Simulation summary

ScAl2Ga3As6 [P31m]
functional: LDA
computed band gap: 0.8 eV

YS2 (yttrium disulfide) [P2_1/c, #14]
functional: PBE
volume: 20 Å³ per atom